DFT-r2SCAN predicts that Fe3Ni13 (space group P-6m2) has a net magnetic moment of 18.35 μB/formula unit.
r2SCAN+rVV10 predicts that PdAgKCl6 (space group R3, no. 146) has a total spin moment per formula unit of 0.00 μB.